Computed values

La3Ni2Pt13 (P6/mmm)
functional: DFT (r2SCAN)
lanthanum 5d occupation number per atom: 2.0
lanthanum 5d band centre (filled states only, Fermi level at zero): -3.36 eV
lanthanum 4f occupation number per atom: 0.2
lanthanum 4f band centre (filled states only, Fermi level at zero): -2.15 eV
nickel 3d occupation number per atom: 8.8
nickel 3d band centre (filled states only, Fermi level at zero): -1.66 eV

Ti4MoTe4 (I4/m, #87)
functional: DFT (r2SCAN)
titanium 3d occupation number per atom: 2.9
titanium 3d band centre (filled states only, Fermi level at zero): -2.08 eV
molybdenum 4d occupation number per atom: 5.5
molybdenum 4d band centre (filled states only, Fermi level at zero): -2.50 eV
tellurium 5s occupation number per atom: 1.8
tellurium 5s band centre (filled states only, Fermi level at zero): -12.37 eV